Formula & Space group & Case & experiment & Method & Result \\
\hline
hexagonal Sc₂H & P-6m2 & - & - & DFT (PBE) & D_calc 2.94 g/cm^3; signed distance to the hull of all other phases (positive above) 18 meV per atom; cohesive energy E_c 3.82 eV per atom; D(E_F) 0.73 per eV per atom \\
CsNiF3 & R-3m & - & - & r²SCAN+U & D_calc 5.09 g/cm^3; signed distance to the hull of all other phases (positive above) -10 meV per atom \\
trigonal MgAs₂O₆ & P-31m & - & - & r2SCAN meta-GGA & D_calc 5.00 g/cm^3; signed distance to the hull of all other phases (positive above) -49 meV per atom; cohesive energy E_c 4.49 eV per atom \\
hexagonal Zr₃Ti₂As₃ & P6₃/mcm & - & - & r2SCAN meta-GGA & D_calc 6.90 g/cm^3; signed distance to the hull of all other phases (positive above) 97 meV per atom; cohesive energy E_c 5.44 eV per atom; D(E_F) 0.96 per eV per atom \\
zinc-blende BAs & - & +1.2% equibiaxial strain in (110) & unstrained BAs (zincblende, F-43m): density = 5.22 g/cm³ (300 K) & DFT (PBEsol) & D_calc 5.107 g/cm^3; average nearest-neighbor distance ⟨d_NN⟩ 2.077 Å; minimum distance from As to its nearest neighbors 2.077 Å; maximum first-shell As–neighbour separation r_max 2.091 Å; perpendicular strain ε_⊥ along the (110) normal -0.340 % \\
Ti2Ta3N6 & C2/m & - & - & r2SCAN meta-GGA & D_calc 10.18 g/cm^3; cohesive energy E_c 7.11 eV per atom; D(E_F) 0.27 per eV per atom \\
trigonal BaMgSbBr & P-3m1 & - & - & r²SCAN+rVV10 & D_calc 4.25 g/cm^3; signed distance to the hull of all other phases (positive above) 62 meV per atom; cohesive energy E_c 3.58 eV per atom \\
orthorhombic TeO₂Cl₂ & Cmce & - & - & r²SCAN+D4 & D_calc 3.91 g/cm^3; signed distance to the hull of all other phases (positive above) 73 meV per atom \\
monoclinic Dy₂SiTe & Pm & - & - & r2SCAN meta-GGA & D_calc 7.32 g/cm^3; signed distance to the hull of all other phases (positive above) 44 meV per atom; D(E_F) 0.18 per eV per atom \\
cubic FeVO₄ & F-43m & - & FeVO4 (P-1): density = 3650 kg/m³, or 3.65 g/cm³ & PBE+U & D_calc 2.00 g/cm^3 \\
orthorhombic K₂PbO₃ & Pnma & - & - & r2SCAN meta-GGA & D_calc 5.00 g/cm^3; signed distance to the hull of all other phases (positive above) 27 meV per atom; cohesive energy E_c 3.55 eV per atom \\
orthorhombic Li₂TiO₃ & Cmc2₁ & - & Li2TiO3 (C2/c): density = 3.42 g/cm³ & r2SCAN meta-GGA & D_calc 2.76 g/cm^3; cohesive energy E_c 5.53 eV per atom \\
monoclinic NaCuO₂ & C2/m & - & - & r²SCAN+rVV10 & D_calc 4.43 g/cm^3; cohesive energy E_c 3.93 eV per atom \\
PdCuH & P4/mmm & - & - & r2SCAN meta-GGA & D_calc 9.64 g/cm^3; signed distance to the hull of all other phases (positive above) 29 meV per atom; D(E_F) 0.16 per eV per atom \\
hexagonal Y₂BeSi₃ & P6/mmm & - & - & r2SCAN meta-GGA & D_calc 4.17 g/cm^3; cohesive energy E_c 5.05 eV per atom; D(E_F) 0.24 per eV per atom \\
Li2HfN2 & P-3m1 & - & - & r²SCAN+rVV10 & D_calc 7.46 g/cm^3; signed distance to the hull of all other phases (positive above) -112 meV per atom; cohesive energy E_c 5.30 eV per atom \\
rhombohedral Li₂Sr₂Te₃ & R-3m & - & - & DFT (PBE) & D_calc 4.29 g/cm^3; signed distance to the hull of all other phases (positive above) 2 meV per atom; cohesive energy E_c 3.40 eV per atom \\
tetragonal CuGaI₄ & I-4 & - & - & DFT (PBE) & D_calc 4.28 g/cm^3; signed distance to the hull of all other phases (positive above) -30 meV per atom; cohesive energy E_c 2.31 eV per atom \\
monoclinic RhPS₄ & C2/m & - & - & DFT (PBE) & D_calc 3.05 g/cm^3; signed distance to the hull of all other phases (positive above) 18 meV per atom; cohesive energy E_c 3.93 eV per atom \\
cubic PdSeS & P2₁3 & - & - & r2SCAN meta-GGA & D_calc 6.41 g/cm^3; signed distance to the hull of all other phases (positive above) 78 meV per atom; cohesive energy E_c 3.45 eV per atom; D(E_F) 0.63 per eV per atom \\
orthorhombic BaHgSe₂ & Pmc2₁ & - & - & r²SCAN+rVV10 & D_calc 6.63 g/cm^3; signed distance to the hull of all other phases (positive above) -15 meV per atom; cohesive energy E_c 3.46 eV per atom \\
tetragonal Pb₂W₅O₁₅ & P4/mbm & - & - & r2SCAN meta-GGA & D_calc 8.97 g/cm^3; signed distance to the hull of all other phases (positive above) 18 meV per atom; cohesive energy E_c 6.13 eV per atom; D(E_F) 0.28 per eV per atom \\
tetragonal HfTiN & P-42₁m & superlattice with 2/2 periodicity & - & DFT (PBE) & D_calc 9.453 g/cm^3; average nearest-neighbor distance ⟨d_NN⟩ 2.121 Å; unit-cell parameter a 5.175 Å; cell length c 6.306 Å; average distance between Ti and its 3 nearest neighbours 2.137 Å; average distance between Hf and its 3 nearest neighbours 2.202 Å \\
orthorhombic BAsO₃ & Pbcm & - & - & r2SCAN meta-GGA & D_calc 3.50 g/cm^3; signed distance to the hull of all other phases (positive above) 58 meV per atom; cohesive energy E_c 5.36 eV per atom \\